Computed values

Within r²SCAN+D3(BJ)+SOC, Ba<sub>2</sub>Sr<sub>2</sub>In<sub>3</sub>GaAl<sub>4</sub> (space group I4mm) is found to have a density of states within about 0.4 eV of the Fermi level of 0.279 states/eV per atom.
Y5Ru2In (space group I4/mcm) was studied in r2SCAN, where its states at the Fermi level per eV per atom of its element (Y 4d) equals 0.66, its states at the Fermi level per eV per atom of its element (Ru 4d) equals 0.39, its states at the Fermi level per eV per atom of its element (In 5s) equals 0.023 and its states at the Fermi level per eV per atom of its element (In 5p) equals 0.41.
Within PET-OMAD-S (machine-learned potential), ScHf<sub>2</sub>Rh<sub>3</sub> (space group P4/mmm) (remark: doubtful: it relaxed to a cell whose proportions differ from the given one's by over 8%) is found to have a lowest optical phonon at the zone centre (negative if imaginary) of 60.41 cm⁻¹.
Within r2SCAN, CaFeNiAs2 (space group I-4m2) is found to have a largest spin moment within a sphere of 2.59 μB.
CsLiSrCl4 (space group P21/m) was studied in r²SCAN+rVV10, where its quadrupole coupling size (Li) equals 0.035 MHz, its highest NQR line (Li) equals 0.017 MHz, its field gradient Vzz (Sr) equals 4.29 ×10²¹ V/m², its field gradient's asymmetry (Sr) equals 0.84, its quadrupole coupling size (Sr) equals 31.6 MHz and its highest NQR line (Sr) equals 4.95 MHz.
melt-quenched amorphous Fe–Ti–Si–B (60 at.% Fe, 19 at.% Ti, 7 at.% Si and 14 at.% B) was studied in r2SCAN (remark: a learned potential made the glass; this method failed its lab check), where its vibrational thermal conductivity at 300 K equals 0.86 W/(m K).
Within r2SCAN, BaRhBN (space group P4/nmm) is found to have a shear modulus of 38.3 GPa, a Young's modulus of 102 GPa, a Poisson ratio of 0.33, a density of 6.92 g/cm³, a hydrostatic bulk modulus of 101 GPa and a universal anisotropy index of 1.5.
Within r²SCAN+rVV10 with HSE06 band edges, P-4m2 AlGaAs2(100) [zincblende (110)] on R-3m NaLuS2(10-14) is found to have a valence offset (film less substrate) of 1.75 eV and a conduction offset (film less substrate) of 0.26 eV.
Within r2SCAN, La<sub>3</sub>Ni<sub>3</sub>Si<sub>7</sub> (space group Amm2) is found to have a formation energy of -0.8 eV/atom.
S on Zn's site in wurtzite ZnS (space group P63mc) was studied in HSE06, where its transition level above valence band (-1/-2) equals 2.23 eV and its transition level below conduction band (-1/-2) equals 1.20 eV.
CdGaSbSe (space group R3m) (temperature: 300 K) was studied in r²SCAN+rVV10, where its frequency below which heat is carried (50%) equals 34 cm-1 and its frequency below which heat is carried (90%) equals 74 cm-1.
Within r²SCAN+rVV10, K<sub>2</sub>GaNpCl<sub>6</sub> (space group R3) is found to have a calculated band gap of 1.9 eV.
a VNi<sub>2</sub>Ga contact on InGaAs<sub>2</sub>(110) was studied in r2SCAN, where its interface energy equals 0.81 J/m².
Within r²SCAN+U, Li<sub>8</sub>Mn<sub>3</sub>Sn<sub>4</sub>O<sub>15</sub> (space group C2/m) is found to have a lead of the lowest order, collinear or not, over parallel spins of 63 meV per magnetic atom.
Within r²SCAN+rVV10 shifted to the HSE06 gap, RbYCuBr6 (space group P1) is found to have a calculated onset above band gap of 0.10 eV, an onset of direct absorption at 10 per μm of 2.56 eV, a direct absorption at 589 nm of 0.00 per μm and an efficiency of an ideal solar cell 0.5 μm thick by direct absorption of 15.5 %.
Within r2SCAN, Sc<sub>4</sub>Au<sub>3</sub>Sn (space group R-3m) is found to have an elastic constant (C11) of 161 GPa, an elastic constant (C12) of 79.8 GPa, an elastic constant (C13) of 67.4 GPa, an elastic constant (C33) of 89.4 GPa, an elastic constant (C44) of 24.1 GPa and an elastic constant (C14) of -16.4 GPa.
Al<sub>5</sub>As<sub>2</sub>Sb<sub>3</sub> (space group I-4m2) was studied in LDA, where its calculated smallest direct gap equals 0.676 eV.
Hf<sub>3</sub>ZrO<sub>8</sub> (space group P-42m) was studied in HSE06, where its calculated least direct gap equals 6.21 eV and its calculated band gap with spin-orbit coupling equals 6.13 eV.
skutterudite IrP3 (space group Im-3) was studied in r2SCAN, where its electronic permittivity equals 12.8, its ionic permittivity equals 3.09, its refractive index equals 3.58, its birefringence equals 0.000, its reflectance below the gap equals 0.317 and its electronic polarisability equals 12.4 Å³ per formula unit.
Within r²SCAN+rVV10, Cs2U3S8 (space group C2/m) is found to have a magnetisation of 0.053 T.
ErMnO<sub>3</sub> (space group Pnma) was studied in r²SCAN+U, where its percent change of axes for 1 percent of volume (a) equals 0.39, its percent change of axes for 1 percent of volume (b) equals 0.24 and its percent change of axes for 1 percent of volume (c) equals 0.36.
A neutral sulfur vacancy in wurtzite-kesterite Ag<sub>2</sub>ZnSiS<sub>4</sub> (under S-rich growth conditions, 2a site at x = 0.41, y = 0.32, z = 0.27) was studied in r2SCAN, where its unrelaxed formation energy equals 3.80 eV and its change of net moment equals 0.0 μB.
the Co<sub>2</sub>MnAl(110)/NbP(001) interface was studied in r²SCAN+rVV10, where its shortest distance across equals 2.39 Å.
TbNi2Sb2 (space group P4/nmm) was studied in r2SCAN, where its mean interband ε2 from 800 to 2500 nm equals 33.